crystal & symmetry & case & theory & remark & result \\
\hline
BaGaF5 & P212121 & Mg on Ga's site & DD-RSH-CAM & further charges may be stable & charge-state transition level (+1/0) referenced to the VBM 3.70 eV; charge-state transition level (+1/0) under the CBM 8.75 eV; charge-state transition level (0/−1) referenced to the VBM 4.27 eV; charge-state transition level (0/−1) under the CBM 8.18 eV \\
Pr5Si2O8(SeO3)3F & P-1 & O on F's site & r2SCAN with HSE06 band edges & 4f levels left out & charge-state transition level (+1/0) referenced to the VBM 0.43 eV; charge-state transition level (+1/0) under the CBM 5.15 eV; charge-state transition level (0/−1) referenced to the VBM 1.31 eV; charge-state transition level (0/−1) under the CBM 4.27 eV \\
BaCuScTe2Se & Cmcm & La on Ba's site & HSE06 & further charges may be stable & charge-state transition level (+1/0) referenced to the VBM 1.00 eV; charge-state transition level (+1/0) under the CBM 0.02 eV \\
A-type lanthanum sesquioxide & - & C$_{\mathrm{La}}$ defect & HSE06 & C_La(-3) can rearrange into a lower defect; C_La can rearrange into a lower defect; the host may rearrange around C_La(-4); the host may rearrange around C_La(-3) & charge-state transition level (−3/−4) referenced to the VBM 4.30 eV; charge-state transition level (−3/−4) under the CBM 1.01 eV \\
LaBi3Te6 & P21/m & interstitial H & HSE06 & - & charge-state transition level (+1/−1) referenced to the VBM 0.77 eV; charge-state transition level (+1/−1) under the CBM 0.36 eV \\
amorphous Al2O3 & - & interstitial Br, mean over sites & r2SCAN & the same calculation in HSE06 failed its lab check; a learned potential made the glass & charge-state transition level (+1/0) referenced to the VBM 1.22 eV; charge-state transition level (0/−1) referenced to the VBM 0.71 eV; charge-state transition level (+1/−1) referenced to the VBM 0.96 eV \\
CuPt-ordered GaAs$_{0.5}$P$_{0.5}$ & - & As$_{\mathrm{i}}$ defect & r2SCAN with HSE06 band edges & - & charge-state transition level (+1/0) referenced to the VBM 0.84 eV; charge-state transition level (+1/0) under the CBM 1.01 eV; charge-state transition level (0/−1) referenced to the VBM 1.02 eV; charge-state transition level (0/−1) under the CBM 0.83 eV \\
PdGeSeS$_{2}$ & C2/m & Ni$_{\mathrm{Pd}}$ defect & r2SCAN+rVV10 with HSE06 band edges & - & charge-state transition level (+1/0) referenced to the VBM 0.16 eV; charge-state transition level (+1/0) under the CBM 1.89 eV \\